Calculated properties

formula; space group; method; shortest interlayer contact [Å]
FeCrO2F2; Pmm2; r²SCAN+U+rVV10; 2.79